{"formula": "TeSe4", "sg": "Cc", "xc": "rev-vdW-DF2", "unit cell volume [Å³]": 618.2, "number of formula units Z": 4}
{"formula": "K₃Ba₂Sb₃", "sg": "I4̄2m, #121", "xc": "r2SCAN+rVV10", "unit cell volume (32 atoms) [Å³]": 1300}
{"formula": "RuCoNi2Si8", "sg": "R-3m", "xc": "GFN1-xTB (tight binding)", "unit cell volume (hexagonal axes, Z = 3) [Å³]": 537.0, "volume per atom [Å³]": 14.92}
{"formula": "Zn₃GeP₂Se₂", "sg": "P4̄m2, #115", "xc": "r2SCAN+rVV10", "unit cell volume [Å³]": 168.2, "number of formula units Z": 1}
{"formula": "BaRh₂Sn", "sg": "R3̄m, #166", "xc": "r2SCAN+D3(BJ)+SOC", "unit cell volume (hexagonal axes, 12 atoms) [Å³]": 298.6}
{"formula": "Zr2MoSi2", "sg": "P4/mbm", "xc": "HISS", "unit cell volume (Z = 2) [Å³]": 168.2}
{"formula": "LiLa₄CoO₈", "sg": "C2/m, #12", "xc": "r2SCAN+U", "unit cell volume [Å³]": 360.6, "number of atoms in the cell": 28, "volume per atom [Å³]": 12.88}
{"formula": "ordered Hf₀.₅Ti₀.₅O₂", "sg": "I4̄m2, #119", "xc": "SG4", "unit cell volume (12 atoms) [Å³]": 150.9, "volume per atom [Å³]": 12.57}
{"formula": "Sc₂Ga₃O₆H(OH)", "sg": "P2/m, #10", "xc": "HSE06", "unit cell volume [Å³]": 394.0, "number of formula units Z": 2, "volume per atom [Å³]": 14.07}
{"formula": "Ru₃Ni₃Ge₂Si₂", "sg": "Cm, #8", "xc": "SevenNet-l3i5 (machine-learned potential)", "unit cell volume [Å³]": 286.6, "number of formula units Z": 2}
{"formula": "1T-Ta₂CS₂", "sg": "P3̄m1, #164", "xc": "r2SCAN", "unit cell volume (Z = 1) [Å³]": 82.75, "volume per atom [Å³]": 16.55}
{"formula": "ZnIn2Te4", "sg": "I-42m", "xc": "r2SCAN+rVV10", "unit cell volume [Å³]": 470.0, "number of atoms in the cell": 14}
{"formula": "ThIr₂Si₂", "sg": "P4/nmm, #129", "xc": "r2SCAN", "unit cell volume (10 atoms) [Å³]": 173.3}
{"formula": "MoN", "sg": "P63/mmc", "xc": "r2SCAN+D3(BJ)-ATM", "unit cell volume (Z = 4) [Å³]": 79.45}
{"formula": "Sr₂ZnO₂(SeO₄)", "sg": "Pca2₁, #29", "xc": "r2SCAN", "unit cell volume (Z = 4) [Å³]": 607.6}
{"formula": "cubic perovskite BaZrO₃", "xc": "r2SCAN0", "unit cell volume (Z = 1) [Å³]": 73.28}
{"formula": "Ge4SnS3Te2", "sg": "R3m", "xc": "r2SCAN+rVV10", "unit cell volume (hexagonal axes) [Å³]": 717.0, "number of formula units Z": 3}
{"formula": "CdBe₃SSe₃", "sg": "R3m, #160", "xc": "WC", "unit cell volume (hexagonal axes, 24 atoms) [Å³]": 451.3}
{"formula": "Mn₂C", "sg": "Pnnm, #58", "xc": "WC", "unit cell volume [Å³]": 56.35, "number of atoms in the cell": 6, "volume per atom [Å³]": 9.391}
{"formula": "KCuMnS₂", "sg": "I4̄m2, #119", "xc": "r2SCAN", "unit cell volume (10 atoms) [Å³]": 203.7}
{"formula": "Cu₃SbSe₄", "sg": "Fmm2, #42", "xc": "PBEsol", "unit cell volume (32 atoms) [Å³]": 710.4}
{"formula": "BaRh3Sn2", "sg": "P6/mmm", "xc": "SevenNet-0 (machine-learned potential)", "unit cell volume (6 atoms) [Å³]": 129.1}
{"formula": "TaW₂Mo₃", "sg": "P4/mmm, #123", "xc": "PBEsol", "unit cell volume (Z = 1) [Å³]": 94.61}
{"formula": "GaTe", "sg": "R3̄m, #166", "xc": "HSE06+D3(BJ)", "unit cell volume (hexagonal axes) [Å³]": 346.4, "number of formula units Z": 6}